compound; symmetry; system; method; remark; result
BaCuZnGe2; I-4m2; -; r²SCAN+SOC; -; near-Fermi-level density of states (DOS, window half-width ≈ 0.2 eV) 0.298 states/eV per atom
Rh3Zn5; Cmmm, no. 65; -; r²SCAN+SOC; -; near-Fermi-level density of states (DOS, window half-width ≈ 0.2 eV) 0.280 states/eV per atom
1T-NbSe2; P-3m1; +2.4% uniaxial strain along [11-20], other dimensions held; N12-SX; -; "near-Fermi-level density of states (DOS, window half-width ≈ 0.2 eV) 0.479 states/eV per atom; average band velocity magnitude at EF 5.914 10⁵ m/s"
Al2C; P-3m1, no. 164; -; WC; -; near-Fermi-level density of states (DOS, window half-width ≈ 0.2 eV) 0.148 states/eV per atom
BaAu; Pnma, no. 62; -; PBEsol; -; near-Fermi-level density of states (DOS, window half-width ≈ 0.2 eV) 0.626 states/eV per atom
MgAuAgIn; F-43m, no. 216; keeping the MgIrAgIn lattice; HSE06; -; "near-Fermi-level density of states (DOS, window half-width ≈ 0.2 eV) 0.164 states/eV per atom; average band velocity magnitude at EF 17.05 10⁵ m/s"
Co4MgIn3; P4/mmm, no. 123; -; r2SCAN; -; "near-Fermi-level density of states (DOS, window half-width ≈ 0.2 eV) 0.462 states/eV per atom; Voigt–Reuss–Hill shear modulus 78.77 GPa; Young's modulus E in the Hill approximation 198.8 GPa; elastic constant C11 213.1 GPa; elastic constant C12 105.7 GPa; elastic constant C13 98.86 GPa"
LaPtZn; P-6m2, no. 187; -; PBEsol; -; "near-Fermi-level density of states (DOS, window half-width ≈ 0.2 eV) 0.634 states/eV per atom; average band velocity magnitude at EF 4.724 10⁵ m/s; Voigt–Reuss–Hill shear modulus 14.11 GPa; Young's modulus E in the Hill approximation 40.28 GPa; elastic constant C11 138.6 GPa; elastic constant C12 128.0 GPa"
HfNiGe2; Pmn21; +3% biaxial strain in the (100) plane; r2SCAN; -; "near-Fermi-level density of states (DOS, window half-width ≈ 0.2 eV) 0.413 states/eV per atom; strain energy 15.35 meV atom⁻¹; average in-plane stress (tensile positive) 5.052 GPa"
UCuSb2(100); P4/nmm, no. 129; 6.4-Å-thick slab; optB86b-vdW+SOC; -; "near-Fermi-level density of states (DOS, window half-width ≈ 0.2 eV) 1.665 states/eV per atom; maximum site-projected spin moment 1.892 μ_B; maximum absolute local orbital moment 2.804 μ_B"
Sr2CaAl7; P-4m2, no. 115; -; HSE06; doubtful; near-Fermi-level density of states (DOS, window half-width ≈ 0.2 eV) 0.252 states/eV per atom
NbRu3; I4/mmm; -; MS0; -; "near-Fermi-level density of states (DOS, window half-width ≈ 0.2 eV) 0.979 states/eV per atom; average band velocity magnitude at EF 4.850 10⁵ m/s"